r²SCAN run on La2MgRhO6 (P21/c), (010) face, top layer 2 O, then La finished: sphere-integrated magnetic moment of the topmost rhodium atoms = 0.51 Bohr magnetons
r²SCAN run on Rb2Pt3US6 (Fmmm), (011) face, top layer 2 S, then RbS finished: sphere-integrated magnetic moment of the topmost uranium atoms = 1.26 Bohr magnetons